{"compound": "Mn3FeOs4 intermetallic", "space_group": "Amm2", "system": "(1 0 0) slab, slab: large", "method": "DFT-r2SCAN", "r²SCAN adsorption energy of N [eV]": -1.46, "r²SCAN adsorption energy of O [eV]": -0.99, "E_ads(N) − E_ads(O) (r2SCAN) [eV]": -0.46}